Simulation summary

At the r²SCAN+D3(BJ) level, TiBr4 (C2/c, No. 15) shows a unit cell volume of 585.0 Å³, a number of formula units Z of 4 and a volume per atom of 29.25 Å³.
At the r2SCAN level, HfTiRu (Imma, No. 74) shows a unit cell volume of 205.1 Å³ and a number of formula units Z of 4.
According to AM05, Pd9MgZn2 (P-3m1, No. 164) has a volume of the conventional unit cell of 172.7 Å³ and a number of atoms in the cell of 12.
At the r²SCAN+D3(BJ) level, CSe2 (Pnma) shows a unit cell volume of 350.7 Å³ and a number of atoms in the cell of 12.
According to PBE+U, Co2Sn3O8 (R-3m, No. 166) has a unit cell volume (hexagonal axes, Z = 3) of 518.3 Å³.
At the HSE06 level, Rb2CaSnO4 (I-4, No. 82) shows a unit cell volume (16 atoms) of 332.8 Å³.
According to r²SCAN+rVV10, HgSn(BO3)2 (R-3) has a volume of the unit cell (hexagonal axes, 30 atoms) of 327.6 Å³ and a volume per atom of 10.92 Å³.
According to PBE+D3, Sb4Se3SI4 (Pm) has a unit-cell volume (Z = 1) of 396.7 Å³.
According to r2SCAN, Ta3Co20B6 (Fm-3m, No. 225) has a unit-cell volume (Z = 4) of 1162 Å³ and a volume per atom of 10.02 Å³.
According to PBE, Mg3SiTe (R3c, No. 161) has a unit-cell volume (hexagonal axes, 30 atoms) of 764.1 Å³.
According to r2SCAN, SrMg2O3 (P-3m1, No. 164) has a unit cell volume of 69.90 Å³, a number of atoms in the cell of 6 and a volume per atom of 11.65 Å³.
At the r²SCAN+D3(BJ) level, GaAl3P3Bi (R3m) shows a cell volume V (hexagonal axes, 24 atoms) of 545.0 Å³ and a volume per atom of 22.71 Å³.